First-principles data

crystal, space group, case, method, remark, result
In2TeS2, I41md, electrons, HSE06 with spin–orbit coupling, -, absolute Seebeck coefficient S(T = 300 K) at doping level N = 1e+18 cm⁻³ -318 μV K⁻¹; absolute Seebeck coefficient S(T = 300 K) at doping level N = 1e+19 cm⁻³ -138 μV K⁻¹; absolute Seebeck coefficient S(T = 300 K) at doping level N = 1e+20 cm⁻³ -37 μV K⁻¹
orthorhombic molybdenum digermanide, -, electrons, r2SCAN with spin–orbit coupling, "The undoped crystal's own electrons and holes change the coefficient by 10 μV/K or more up to 10²⁰ per cm³ at 300 K, up to 10²⁰ at 600 K and up to 10²¹ at 900 K, and the second set's often at heavier doping and lower temperature too. Those values, of which some even have their sign reversed, hang on the overlap, and on giving electrons and holes the same relaxation time", absolute Seebeck coefficient S(T = 300 K) at doping level N = 1e+18 cm⁻³ 3 μV K⁻¹; absolute Seebeck coefficient S(T = 300 K) at doping level N = 1e+20 cm⁻³ 0 μV K⁻¹; absolute Seebeck coefficient S(T = 300 K) at doping level N = 1e+21 cm⁻³ -26 μV K⁻¹